{"compound": "BeGeAs2", "space_group": "I-42d", "system": "C on As's site", "method": "HSE06 hybrid DFT", "E(0/−) - E_VBM [eV]": 0.04, "E_CBM - E(0/−) [eV]": 1.26}
{"compound": "ZB gallium arsenide", "system": "Se–Si complex (Se_As–Si_Ga)", "method": "r2SCAN meta-GGA", "E(2+/0) - E_VBM [eV]": 0.87}